Within r2SCAN, Ba4Ti3O10 [Fmm2, orthorhombic] is found to have an average lattice thermal conductivity κL at 300 K without isotope scattering (Boltzmann transport equation, r2SCAN) of 3.48 W/m-K and a 4ph scattering rate Γ_4ph normalised by the total rate for heat-carrying modes at 300 K (BTE with r2SCAN force constants) of 7 %. Li2SrZrF8 [I-4, tetragonal] was studied in r2SCAN, where its average lattice thermal conductivity κL at 300 K without isotope scattering (Boltzmann transport equation, r2SCAN) equals 2.55 W/m-K and its 4ph scattering rate Γ_4ph normalised by the total rate for heat-carrying modes at 300 K (BTE with r2SCAN force constants) equals 10 %. Dy4MgO4Cl6 [R-3m] (temperature: 300) was studied in r2SCAN+rVV10, where its average lattice thermal conductivity κL at 300 K without isotope scattering (Boltzmann transport equation, r2SCAN) equals 10.08 W/m-K, its 4ph scattering rate Γ_4ph normalised by the total rate for heat-carrying modes at 300 K (BTE with r2SCAN force constants) equals 4 % and its mean free path above which phonons carry half of the heat at 300 K (Boltzmann transport, r²SCAN) equals 36.3 nm.